According to DFT (r2SCAN), the zincblende BeSe(211) surface (terminated by half a plane of BeSe, with BeSe beneath) has a mean surface energy γ of 0.89 J/m^2, an energy of filled surface states above the top of the valence band of 1.16 eV, an energy of the lowest unoccupied surface state below the CBM of 0.53 eV and an average of the principal surface stresses (mean of both faces, tension positive) of 0.0 N/m.

At the r2SCAN+rVV10 level, the monoclinic Ag2HgGeTeSe3(110) surface (No. 8) (terminated by half a plane of Hg, with Te beneath and, on the other side, terminated by half a plane of Hg, with Se beneath) shows a mean surface energy γ of 0.37 J/m^2 and an average of the principal surface stresses (mean of both faces, tension positive) of 0.1 N/m.

According to DFT (r2SCAN), the hexagonal PrNi5(0001) surface (No. 191) (PrNi2-terminated, with 3 Ni beneath and, on the other side, terminated by 3 Ni, with PrNi2 beneath) has a mean surface energy γ of 2.07 J/m^2 and an average of the principal surface stresses (mean of both faces, tension positive) of 1.6 N/m.

At the DFT (r2SCAN) level, the rhombohedral Cs2NaAl3F12(01-12) surface (No. 166) (terminated by 2 F, with F beneath and, on the other side, Cs-terminated, with 2 F beneath) shows a mean surface energy γ of 0.58 J/m^2, an energy of filled surface states above the top of the valence band of 0.60 eV and an average of the principal surface stresses (mean of both faces, tension positive) of 0.2 N/m.